DFT results

Calculations on lithium fluoride with DFT-PBEsol yield a volume of the conventional unit cell (Z = 4) of 64.13 Å³ and a volume per atom of 8.017 Å³.

Calculations on RuIrW2 (Cmmm) with DFT-r2SCAN yield a unit cell volume of 118.5 Å³ and a number of atoms in the cell of 8.

With DFT-PBEsol, we obtain for MgHg4SeTe4 (Imm2) a cell volume V of 657.4 Å³ and a number of atoms in the cell of 20.

Calculations on BiAsSe3 (P2_1/m) with DFT-PBEsol yield a cell volume V (Z = 2) of 263.6 Å³.

With r2SCAN+U, we obtain for Sn2CeCsBr8 (P-1) a cell volume of 483.0 Å³ and a number of formula units Z of 1.

Calculations on Au4RhSc (C2/m) with PET-OMAD-S (machine-learned potential) yield a cell volume (12 atoms) of 198.0 Å³.

With DFT-r2SCAN, we obtain for aurous chloride (I4_1/amd) a unit cell volume of 413.8 Å³ and a number of formula units Z of 8.

Calculations on HgCdSb2S4Cl2 (Pmn2_1) with PET-OMat-S+D3(BJ) (machine-learned potential) yield a unit cell volume (20 atoms) of 464.9 Å³.

With Stillinger-Weber (force field), we obtain for ZnCdS2 (Pmn2_1) a volume of the unit cell of 177.6 Å³ and a number of formula units Z of 2.

With rev-vdW-DF2, we obtain for rock-salt rubidium bromide a unit cell volume (Z = 4) of 324.6 Å³ and a volume per atom of 40.57 Å³.

With DFT-PBE, we obtain for cubic tantalum(III) nitride a unit cell volume (Z = 4) of 86.36 Å³.

With r2SCAN+rVV10, we obtain for Pd3Ta4Te16 (C2/m) a cell volume V (Z = 2) of 1253 Å³.

With AM05, we obtain for lanthanum zirconium oxide (C2/m) a cell volume of 398.1 Å³ and a number of atoms in the cell of 22.

With DFT-PBEsol, we obtain for CuIr (Cmmm) a unit cell volume (4 atoms) of 52.90 Å³.

With DFT-r2SCAN, we obtain for Zn2BaAs2 (P-3m1) a unit cell volume of 120.6 Å³ and a number of formula units Z of 1.

With PET-OMat-S (machine-learned potential), we obtain for GaHf3C (Cmcm) a conventional cell volume of 341.7 Å³, a number of atoms in the cell of 20 and a volume per atom of 17.09 Å³.